Computed values

We ran r2SCAN meta-GGA on Ta5Ru4Rh (P4/mmm, no. 123) and found that its elastic stiffness constant C11 is 416 GPa, its elastic stiffness constant C12 is 171 GPa, its elastic stiffness constant C13 is 192 GPa, its elastic stiffness constant C33 is 385 GPa, its elastic stiffness constant C44 is 75.6 GPa and its elastic stiffness constant C66 is 67.5 GPa.

When a-As30Ge26Te44 is calculated with r²SCAN+rVV10 (remark: a learned potential made the glass; this method failed its lab check; its conductivities tend to be low), the κAF at 600 K is 0.144 W/(m·K).

When BaHf4S8 (R-3m, no. 166) is calculated with r²SCAN+rVV10, the σ_abs/V for a small spherical nanoparticle in water at λ = 400–700 nm is 3.5 μm²/μm³ and the σ_abs/V for a small spherical nanoparticle in water at λ = 700–1350 nm is 17 μm²/μm³.

We ran r2SCAN meta-GGA on NaMg4Pd5 (P4/mmm, no. 123) and found that its palladium 4d density of states at the Fermi energy per eV per palladium atom is 0.11.